DFT results

PBEsol run on MnAsPO6 (space group P312) finished: unit-cell volume = 88.80 Å³, number of atoms in the cell = 9
PET-MAD-S 1.6 (machine-learned potential) run on TiSnO4 (space group I41md) finished: unit cell volume (Z = 4) = 270.5 Å³
r2SCAN run on Li17PO7 (space group No. 107) finished: unit cell volume = 448.5 Å³, number of formula units Z = 2
PBEsol run on WMo3 (space group No. 10) finished: cell volume = 61.63 Å³, number of formula units Z = 1
r²SCAN+U run on Cu2Pd3O8 (space group No. 12) finished: cell volume V = 288.1 Å³, number of atoms in the cell = 26
r2SCAN run on Pm2SeO6 (space group No. 14) finished: conventional cell volume = 233.8 Å³, number of formula units Z = 2
r2SCAN run on bct elemental tin (space group No. 139) finished: cell volume V (2 atoms) = 53.90 Å³, volume per atom = 26.95 Å³
rVV10 run on C6Al2Cl10N2S4 (space group No. 2) finished: cell volume V = 519.3 Å³, number of atoms in the cell = 24
PBE run on V3MoN4 (space group No. 194) finished: unit-cell volume (16 atoms) = 143.4 Å³, volume per atom = 8.960 Å³
PBEsol run on Ni3Ag2Cu3Pd4 (space group P3m1) finished: cell volume V = 158.6 Å³, number of atoms in the cell = 12, volume per atom = 13.21 Å³
PBEsol run on Ni5GaP (space group No. 123) finished: volume of the unit cell = 78.21 Å³, number of formula units Z = 1
r²SCAN+U run on Tm2Cr2O7 (space group I41/a) finished: volume of the conventional unit cell (44 atoms) = 477.4 Å³
r2SCAN run on ScPtGa (space group No. 187) finished: unit cell volume (Z = 1) = 52.05 Å³
RPBE run on Au2S3 (space group Fdd2) finished: volume of the conventional unit cell = 903.0 Å³, number of formula units Z = 8
r2SCAN run on RuVO4 (space group P-421m) finished: volume of the conventional unit cell (Z = 2) = 120.2 Å³, volume per atom = 10.02 Å³
PBEsol run on TlPdF3 (space group No. 221) finished: conventional cell volume (5 atoms) = 76.93 Å³